Within DFT-r2SCAN, Al4TiO8 (space group C2/m) is found to have an average phonon frequency of the Al atoms of 443 1/cm, an average phonon frequency of the Ti atoms of 316 1/cm and an average phonon frequency of the O atoms of 511 1/cm.
Within DFT-r2SCAN, lithium hexafluorophosphate (space group R-3, no. 148) is found to have an average phonon frequency of the Li atoms of 303 1/cm, an average phonon frequency of the P atoms of 627 1/cm and an average phonon frequency of the F atoms of 394 1/cm.
Within DFT-r2SCAN, HfPN3 (space group C2/c, no. 15) is found to have an average phonon frequency of the Hf atoms of 146 1/cm, an average phonon frequency of the P atoms of 562 1/cm and an average phonon frequency of the N atoms of 615 1/cm.
Within DFT-r2SCAN, rutile SnO2 (space group P42/mnm) is found to have an average phonon frequency of the Sn atoms of 214 1/cm and an average phonon frequency of the O atoms of 471 1/cm.
FeC6H2O4N2·2H2O (space group P-1, no. 2) was studied in r²SCAN+rVV10, where its average phonon frequency of the Fe atoms equals 200 1/cm, its average phonon frequency of the C atoms equals 914 1/cm, its average phonon frequency of the O atoms equals 468 1/cm, its average phonon frequency of the N atoms equals 730 1/cm and its average phonon frequency of the H atoms equals 1671 1/cm.
lithium tetrabromogallate (space group P21/c, no. 14) was studied in r²SCAN+rVV10, where its average phonon frequency of the Li atoms equals 213 1/cm, its average phonon frequency of the Ga atoms equals 191 1/cm and its average phonon frequency of the Br atoms equals 105 1/cm.
Within DFT-r2SCAN, Nb5Pd4P4 (space group I4/m, no. 87) is found to have an average phonon frequency of the Nb atoms of 169 1/cm, an average phonon frequency of the Pd atoms of 145 1/cm and an average phonon frequency of the P atoms of 318 1/cm.
Within DFT-r2SCAN, pyrochlore dysprosium ruthenate is found to have an average phonon frequency of 349 1/cm, a Debye temp. (from avg. phonon frequency) of 670 K, a width of the widest forbidden frequency range between phonon bands of 13 1/cm, a ZPE of 64.9 meV/atom and a gravimetric heat capacity at constant volume (298 K) of 0.331 kJ/(kg K).